Computed values

formula & symmetry & functional & remark & total magnetic moment [μB/formula unit] \\
\hline
Y3In2Ga3O12 & Ia-3d & r2SCANh & - & 0.00 \\
Sc3RhO6 & R-3 & DFT-r2SCAN & - & 0.00 \\
YZr2N3 & P4/mmm & DFT-r2SCAN & - & 0.00 \\
MnTlAl2 & I4/mmm & DFT-PBEsol & not the ground state & 2.22 \\
Rh4Ni & C2/m & DFT-r2SCAN & another spin order may be lower & 1.13 \\
Mg2PtO4 & Imma & DFT-r2SCAN & - & 0.00 \\
CaAgIn4 & Cmcm & DFT-r2SCAN & - & 0.00 \\
K3(H2SO4)(HSO4)3 & P1 & DFT-r2SCAN & - & 0.00 \\
smirnite (Bi2O2(TeO3)) & - & DFT-r2SCAN & - & 0.00 \\
Ca3TiOS4 & Pnnm & DFT-r2SCAN & - & 0.00 \\
SrHgTl & P63mc & DFT-r2SCAN & - & 0.00 \\
FeNi & R-3m & DFT-PBE & - & 3.25 \\
PaSn4 & I4/m & DFT-PBEsol & - & 0.00 \\
Mn3PtCu2Sb3 & P3m1 & DFT-PBE & another spin order may be lower & 12.86 \\
Ba2S3 & C2/m & r2SCAN+rVV10 & - & 0.00 \\
NaTl2NpCl6 & C2/m & r2SCAN+rVV10 & - & 0.00 \\
Sr3Cr2Re2O12 & R3m & DFT-r2SCAN & - & 4.00 \\
Na2ZnS2 & P42/mcm & DFT-HSE06 & - & 0.00 \\
GeSb4Te4 & P-3m1 & DFT-PBE & - & 0.00 \\
Sc3VO6 & R-3 & DFT-r2SCAN & the magnetic order is undecided & 2.0 \\
Gd2TaNbO8 & P2 & DFT-PBEsol & another spin order may be lower & 14.00 \\
Sr2Ge3O8 & C2/m & DFT-HSE06 & - & 0.00 \\
S2Br2 & Aea2 & r2SCAN+D4 & - & 0.00 \\
Sr2TiVTe6 & P-3m1 & DFT-PBEsol & another spin order may be lower & 1.05 \\